The (010) surface of Cu2CdSiSeS3 in Pmn21 was studied in r²SCAN, where its γ$_{surf}$ equals 0.23 J/m².

A (11-20) slab of Sc$_{2}$In$_{4}$O$_{9}$ in P-3c1 was studied in r²SCAN, where its γ$_{surf}$ equals 1.54 J/m².

Within r²SCAN, a (1 0 5) slab of Fe$_{5}$Al$_{4}$Si in P4/mmm is found to have a γ$_{surf}$ of 1.61 J/m².

A (2 1 1) slab of Fe$_{5}$SiB$_{2}$ in I4/mcm was studied in GGA-PBEsol, where its γ$_{surf}$ equals 2.87 J/m².

Within r²SCAN, a (1 1 0) slab of Ru$_{2}$MnGe in Fm-3m (Ru$_{2}$MnGe termination above Ru$_{2}$MnGe) is found to have a γ$_{surf}$ of 2.13 J/m².

Within HISS, a (1 1 0) slab of MgY$_{2}$Sc in P4mm (14.9 Å film) (remark: doubtful: it includes the strain energy of another functional's geometry) is found to have a γ$_{surf}$ of 1.01 J/m².

Within r2SCAN+rVV10, a (01-11) slab of Cr$_{2}$Al in P-3m1 is found to have a γ$_{surf}$ of 2.27 J/m².

Within r2SCAN+rVV10, a (1 3 0) slab of Tl$_{2}$PbSb in Pbcm is found to have a γ$_{surf}$ of 0.44 J/m².

A (1 0 -1) slab of Th$_{2}$Cu$_{7}$Ga$_{3}$ in P2/m was studied in r²SCAN, where its γ$_{surf}$ equals 1.46 J/m².

A (0 1 0) slab of Rb$_{2}$AgNbS$_{4}$ in Fddd (13.5 Å film) was studied in rev-vdW-DF2 (remark: doubtful: it includes the strain energy of another functional's geometry), where its γ$_{surf}$ equals 0.29 J/m².

The (101) surface of Mg2Ge2AsP3 in C2 was studied in r²SCAN, where its γ$_{surf}$ equals 0.80 J/m².

A (1 0 0) slab of Nb$_{3}$Te$_{2}$I$_{4}$ in C2/m was studied in r2SCAN+D4, where its γ$_{surf}$ equals 0.10 J/m².

Within r2SCAN+rVV10, a (0 0 1) slab of CH$_{3}$BO$_{2}$N$_{2}$ in P2$_{1}$ is found to have a γ$_{surf}$ of 0.20 J/m².

The (001) surface of Mg4VN4 in P-1 (ending in half a plane of Mg over N) was studied in r²SCAN, where its γ$_{surf}$ equals 1.27 J/m².

A (0 0 1) slab of KAgO in I4/mmm was studied in r²SCAN, where its γ$_{surf}$ equals 0.30 J/m².

A (01-12) slab of Cr$_{3}$N$_{2}$ in R-3c (Cr termination above N) was studied in r²SCAN, where its γ$_{surf}$ equals 1.67 J/m².

Within r²SCAN, a (1 1 0) slab of Pt$_{2}$HfSi in Pnma is found to have a γ$_{surf}$ of 1.69 J/m².

Within WC, a (1 1 0) slab of Mg$_{5}$Zr$_{4}$ in I4/mmm (13.9 Å film) (remark: doubtful: it includes the strain energy of another functional's geometry) is found to have a γ$_{surf}$ of 2.02 J/m².

The (10-10) surface of Nd3CuGeS7 in P63 (ending in S over S and Nd) was studied in r²SCAN, where its γ$_{surf}$ equals 0.68 J/m².

The (010) surface of Rh2Al9 in P21/c (ending in Al over Al) was studied in r²SCAN, where its γ$_{surf}$ equals 1.52 J/m².

Within r²SCAN, a (0 0 1) slab of WCoBe in Imma is found to have a γ$_{surf}$ of 3.13 J/m².

Within r²SCAN, a (10-14) slab of SmZnPO in R-3m is found to have a γ$_{surf}$ of 0.70 J/m².

The (100) surface of Zr2Pt2Ga in C2/c (8.8 Å film) was studied in GGA-PBEsol, where its γ$_{surf}$ equals 2.07 J/m².

A (0 0 1) slab of Na$_{2}$HfO$_{3}$ in C2/m was studied in r²SCAN, where its γ$_{surf}$ equals 1.07 J/m².